Calculated properties

zinc aluminum selenide [P3m1, No. 156] was studied in DFT (r2SCAN), where its shear modulus equals 23 GPa and its Young's modulus of elasticity equals 58 GPa. half-Heusler TbNiSb was studied in DFT (r2SCAN), where its shear modulus equals 61.6 GPa, its Young's modulus of elasticity equals 153 GPa, its Poisson's coefficient ν equals 0.24, its volumetric mass density equals 8.88 g/cm3, its bulk modulus (K) equals 99.4 GPa and its universal anisotropy factor AU equals 0.29. CaNi5Al7 [Imm2, No. 44] was studied in DFT (r2SCAN), where its shear modulus equals 80.9 GPa, its Young's modulus of elasticity equals 201 GPa, its Poisson's coefficient ν equals 0.24, its volumetric mass density equals 4.82 g/cm3, its bulk modulus (K) equals 131 GPa and its universal anisotropy factor AU equals 0.25. BeTe [F-43m] was studied in DFT (r2SCAN), where its shear modulus equals 43 GPa and its Young's modulus of elasticity equals 103 GPa. RbMnP [P4/nmm, No. 129] was studied in r²SCAN+rVV10, where its shear modulus equals 21.0 GPa, its Young's modulus of elasticity equals 50.7 GPa, its Poisson's coefficient ν equals 0.21, its volumetric mass density equals 3.94 g/cm3, its bulk modulus (K) equals 27.0 GPa and its universal anisotropy factor AU equals 1.6. Within r²SCAN+rVV10, Be(NH3)2F2 [P21/c, No. 14] is found to have a shear modulus of 10.3 GPa, a Young's modulus of elasticity of 27.2 GPa, a Poisson's coefficient ν of 0.33, a volumetric mass density of 1.66 g/cm3, a bulk modulus (K) of 24.2 GPa and a universal anisotropy factor AU of 4.1. ZrTa3N6 [P21/m, No. 11] was studied in DFT (r2SCAN), where its shear modulus equals 175 GPa and its Young's modulus of elasticity equals 444 GPa. Within DFT (r2SCAN), SrAg3O4 [Pm-3n, No. 223] is found to have a shear modulus of 33.9 GPa, a Young's modulus of elasticity of 93.5 GPa, a Poisson's coefficient ν of 0.38, a volumetric mass density of 7.09 g/cm3, a bulk modulus (K) of 129 GPa and a universal anisotropy factor AU of 0.03. Within DFT (r2SCAN), Hf6O [R-3, No. 148] is found to have a shear modulus of 78.0 GPa, a Young's modulus of elasticity of 196 GPa, a Poisson's coefficient ν of 0.26, a volumetric mass density of 13.3 g/cm3, a bulk modulus (K) of 135 GPa and a universal anisotropy factor AU of 0.12. Within DFT (r2SCAN), SrYAu2Ga2 [P-3m1] is found to have a shear modulus of 36.2 GPa, a Young's modulus of elasticity of 92.4 GPa, a Poisson's coefficient ν of 0.28, a volumetric mass density of 8.57 g/cm3, a bulk modulus (K) of 65.1 GPa and a universal anisotropy factor AU of 0.60. Within DFT (r2SCAN), ErMn2 [P63/mmc, No. 194] is found to have a shear modulus of 44.7 GPa, a Young's modulus of elasticity of 107 GPa, a Poisson's coefficient ν of 0.19, a volumetric mass density of 7.89 g/cm3, a bulk modulus (K) of 57.5 GPa and a universal anisotropy factor AU of 0.07. Measurements on it find a density of 8.83 g/cm³ (MgZn2 type, X-ray density, X-ray powder diffraction). Within r²SCAN+rVV10, PtRhTe4 [P2/m] is found to have a shear modulus of 32.9 GPa, a Young's modulus of elasticity of 83.4 GPa, a Poisson's coefficient ν of 0.27, a volumetric mass density of 9.14 g/cm3, a bulk modulus (K) of 53.4 GPa and a universal anisotropy factor AU of 1.1.